Formula; Symmetry; Method; Result
HfO2; P3121; DFT-LDA; "volume of the conventional unit cell (Z = 3) 214.2 Å³; volume per atom 23.81 Å³"
ZnSnO2; P4mm; DFT-LDA; "volume of the conventional unit cell 64.45 Å³; number of formula units Z 1"
Zr3Pt2NiGe3; P3m1; PET-OMAD-S (machine-learned potential); "volume of the conventional unit cell (9 atoms) 165.2 Å³; volume per atom 18.36 Å³"
Ti2SiSb; P63/mmc; r2SCAN meta-GGA; "volume of the conventional unit cell 150.6 Å³; number of atoms in the cell 8"
VInMgCl6; P312; GGA-PBEsol; "volume of the conventional unit cell (9 atoms) 230.5 Å³; volume per atom 25.61 Å³"
Sn4CGe3; Amm2; r2SCAN meta-GGA; "volume of the conventional unit cell 412.1 Å³; number of atoms in the cell 16; volume per atom 25.75 Å³"
Pt2Ge; I4/mmm; GGA-PBEsol; "volume of the conventional unit cell 98.47 Å³; number of atoms in the cell 6"
Sr4Y4P2Se14; P-1; r2SCAN meta-GGA; volume of the conventional unit cell (Z = 1) 777.8 Å³
Th4BS3; Cmmm; r2SCAN meta-GGA; "volume of the conventional unit cell (16 atoms) 375.0 Å³; volume per atom 23.44 Å³"
Cu2LaAsP; Fmm2; r2SCAN meta-GGA; volume of the conventional unit cell (Z = 4) 357.4 Å³
Mg4CdS2Se3; Imm2; r2SCAN+rVV10; "volume of the conventional unit cell 500.9 Å³; number of atoms in the cell 20; volume per atom 25.04 Å³"
CuPt-ordered Ga2PAs; -; CHGNet 0.3.0 (machine-learned potential); "volume of the conventional unit cell (hexagonal axes) 264.6 Å³; number of formula units Z 3"
Ru2PdNiSi4; Pm; GGA-PBEsol; "volume of the conventional unit cell 105.8 Å³; number of atoms in the cell 8"
PdTiAs; P-62m; PET-OMat-S (machine-learned potential); "volume of the conventional unit cell 143.9 Å³; number of atoms in the cell 9; volume per atom 15.99 Å³"
Al2RuVO6; R32; r2SCAN+U; "volume of the conventional unit cell (hexagonal axes, Z = 6) 565.8 Å³; volume per atom 9.430 Å³"
Pt3SrBa3; R-3; r2SCAN+SOC; "volume of the conventional unit cell (hexagonal axes) 1431 Å³; number of formula units Z 6; volume per atom 34.07 Å³"
NiCsAsF6; C2; r2SCAN+U; "volume of the conventional unit cell (18 atoms) 326.7 Å³; volume per atom 18.15 Å³"
PbFBr; P4/nmm; DFT-LDA; "volume of the conventional unit cell 126.0 Å³; number of formula units Z 2; volume per atom 21.00 Å³"
Zr2AlC MAX phase; P63/mmc; DFT-LDA; "volume of the conventional unit cell 133.9 Å³; number of formula units Z 2"
CuNb7; P4/mmm; optB88-vdW; "volume of the conventional unit cell 141.0 Å³; number of formula units Z 1"
Zr2Mo3Ir; P63/mmc; r2SCAN meta-GGA; volume of the conventional unit cell (Z = 2) 212.9 Å³
HfTiN; Cmmm; GGA-PBE; volume of the conventional unit cell (Z = 4) 167.7 Å³
BiPd2Te; P-6m2; GGA-PBEsol; "volume of the conventional unit cell 86.31 Å³; number of formula units Z 1"
Ru2NbTi; C2/m; GGA-PBEsol; volume of the conventional unit cell (8 atoms) 118.6 Å³
alpha-quartz GeO2; P3221; DFT-LDA; volume of the conventional unit cell (9 atoms) 116.3 Å³
PdRuSc2; Fm-3m; optB86b-vdW; volume of the conventional unit cell (16 atoms) 268.0 Å³
Au2CeP2; I4/mmm; TM; volume of the conventional unit cell (Z = 2) 182.4 Å³
Mn3Nb2Ge; P63/mmc; r2SCAN meta-GGA; "volume of the conventional unit cell (12 atoms) 167.9 Å³; volume per atom 13.99 Å³"
Ta2P2TeSe; C2; HSE06 hybrid DFT; volume of the conventional unit cell (12 atoms) 219.6 Å³
GaAlTl4La6; C2/m; r2SCAN meta-GGA; volume of the conventional unit cell (24 atoms) 723.8 Å³
ordered CdS0.75Se0.25; C2/m; GGA-PBEsol; volume of the conventional unit cell (16 atoms) 324.9 Å³
SnPb3Te4; P4/mmm; GFN1-xTB (tight binding); volume of the conventional unit cell (Z = 1) 231.2 Å³